Computed values

compound, symmetry, functional, volume of the unit cell (12 atoms) [Å³]
SnZnO2, P4mm, PBE+D3, 185.6